Computed values

## Pt3Si2 (space group Cmcm)
r2SCAN, for the best-conducting or the mean polarisation results
remark: above a zero of ε1 at 4.19 eV that is too damped to count
energy of the lowest plasmon for the best-conducting or the mean polarisation: 21.36 eV

## Ti<sub>5</sub>CN<sub>4</sub> (space group R-3m)
r2SCAN+rVV10, for the best-conducting or the mean polarisation results
remark: above a zero of ε1 at 2.25 eV that is too damped to count
energy of the lowest plasmon for the best-conducting or the mean polarisation: 12.61 eV

## CaAl<sub>2</sub> intermetallic (space group P6/mmm)
r2SCAN, for the best-conducting or the mean polarisation results
energy of the lowest plasmon for the best-conducting or the mean polarisation: 13.26 eV